{"compound": "Sr2Y2Si2O", "space_group": "I4/mmm", "method": "DFT-r2SCAN", "field gradient Vzz (Sr) [×10²¹ V/m²]": 0.58, "field gradient's asymmetry (Sr)": 0.00, "quadrupole coupling size (Sr) [MHz]": 4.30, "highest NQR line (Sr) [MHz]": 0.717, "field gradient Vzz (Y) [×10²¹ V/m²]": -4.75, "field gradient's asymmetry (Y)": 0.39}
{"compound": "BaGeO3", "space_group": "P212121", "method": "DFT-r2SCAN", "volume at 300 K [Å³/atom]": 17.31, "density at 300 K [g/cm³]": 4.95, "static bulk modulus [GPa]": 55, "observed": "BaGeO3 (hexagonal): density = 4.73 g/cm³"}